Simulation summary

VPtGe [P2₁/m] | r2SCAN meta-GGA | magnitude of the spin contribution to the vanadium magnetic moment in the presence of SOC: 1.42 μB
Sr3RhCmO6 [R-3c] | r2SCAN meta-GGA | abs(ms) on Cm (SOC): 6.14 μB
CsUNpO₆ [Imma] | r2SCAN+U | magnitude of the spin contribution to the neptunium magnetic moment in the presence of SOC: 1.69 μB
Hf₂Cr₂Si₂C [C2/m] | r2SCAN meta-GGA | magnitude of the spin contribution to the chromium magnetic moment in the presence of SOC: 1.10 μB